First-principles data

Y2Si2O7 [Pnma] by r²SCAN -> energy above the convex hull 5 meV atom⁻¹, cohesive energy per atom 6.91 eV/atom, volumetric mass density 4.09 g/cm^3; vs measured: Y2Si2O7 (phase not stated): density = 4.06 g/cm³
Cl$_{6}$Na$_{2}$Te [R-3, no. 148] by r²SCAN+rVV10 -> energy above the convex hull 7 meV atom⁻¹, cohesive energy per atom 2.80 eV/atom, volumetric mass density 2.72 g/cm^3, formation enthalpy with spin-orbit coupling -1.386 eV/atom
Mn3In4Cl10 [I4/mmm] by r²SCAN+U+rVV10 -> energy above the convex hull 33 meV atom⁻¹, volumetric mass density 3.69 g/cm^3
CuFe$_{5}$O$_{24}$P$_{6}$ [R3, no. 146] by r²SCAN+U -> energy above the convex hull 58 meV atom⁻¹, volumetric mass density 3.57 g/cm^3
Gd$_{2}$MoO$_{6}$ [I4$_{1}$/acd, no. 142] by r²SCAN -> energy above the convex hull 9 meV atom⁻¹, cohesive energy per atom 6.55 eV/atom, volumetric mass density 7.00 g/cm^3
AlNa$_{4}$O$_{8}$Sc$_{3}$ [R-3m, no. 166] by r²SCAN -> energy above the convex hull 50 meV atom⁻¹, cohesive energy per atom 5.66 eV/atom, volumetric mass density 3.57 g/cm^3
InNbO$_{6}$Sr$_{2}$ [C2/m, no. 12] by r²SCAN -> energy above the convex hull 0.0 meV atom⁻¹, cohesive energy per atom 5.84 eV/atom, volumetric mass density 5.91 g/cm^3
Li3Ge3P7 [P21/m] by r²SCAN -> energy above the convex hull 6 meV atom⁻¹, cohesive energy per atom 3.41 eV/atom, volumetric mass density 2.96 g/cm^3
Ba$_{5}$In$_{2}$Sb$_{6}$ [Pbam, no. 55] by r²SCAN+rVV10 -> energy above the convex hull 0.0 meV atom⁻¹, cohesive energy per atom 3.61 eV/atom, volumetric mass density 5.53 g/cm^3, formation enthalpy with spin-orbit coupling -1.056 eV/atom; vs measured: density = 5.59 g/cm³ (orthorhombic, calculated from lattice parameters)
ZnCoRhO4 [Imma] by r²SCAN+U -> energy above the convex hull 9 meV atom⁻¹, volumetric mass density 6.77 g/cm^3
Ba$_{2}$BiO$_{6}$Sc [Fm-3m, no. 225] by r²SCAN -> energy above the convex hull 0.0 meV atom⁻¹, cohesive energy per atom 5.42 eV/atom, volumetric mass density 7.04 g/cm^3, formation enthalpy with spin-orbit coupling -2.630 eV/atom
BaMgO$_{8}$Si$_{2}$Sr$_{2}$ [P-3m1, no. 164] by r²SCAN -> energy above the convex hull 0.0 meV atom⁻¹, cohesive energy per atom 6.08 eV/atom, volumetric mass density 4.71 g/cm^3
KNpF5 [C2/c] by r²SCAN -> energy above the convex hull 110 meV atom⁻¹, cohesive energy per atom 5.08 eV/atom, volumetric mass density 3.95 g/cm^3, formation enthalpy with spin-orbit coupling -3.703 eV/atom
Ac$_{2}$CoFeO$_{6}$ [P4/mmm, no. 123] by r²SCAN+U -> energy above the convex hull 8 meV atom⁻¹, volumetric mass density 9.13 g/cm^3, formation enthalpy with spin-orbit coupling -2.692 eV/atom
CuIrMnO$_{6}$ [P-1, no. 2] by r²SCAN+U -> energy above the convex hull 65 meV atom⁻¹, volumetric mass density 7.21 g/cm^3, formation enthalpy with spin-orbit coupling -1.097 eV/atom
C$_{4}$H$_{7}$NO$_{6}$P$_{2}$S$_{2}$ [P-1, no. 2] by r²SCAN+rVV10 -> energy above the convex hull 165 meV atom⁻¹, cohesive energy per atom 4.59 eV/atom, volumetric mass density 2.09 g/cm^3